Calculated properties

## Zn4MnS5 [P3m1]
r2SCAN results
volumetric mass density: 3.97 g/cm3
ΔE vs. competing phases: 9 meV atom⁻¹
cohesive energy of the solid: 3.39 eV/atom

## rock-salt lanthanum phosphide [Fm3̄m]
revPBE results
calculated energy gap: 0.00 eV

## iron(II) oxide [C2/c]
r2SCAN+U results
volumetric mass density: 5.79 g/cm3
ΔE vs. competing phases: 14 meV atom⁻¹
experiment: FeO (Fm-3m): density = 6 g/cm³ (300 K)

## BaCuNbSe₄ [I4̄]
DD-r2SCANH with spin-orbit coupling results
offset of the lowest direct gap above the band gap computed with DD-r²SCANH: 0.35 eV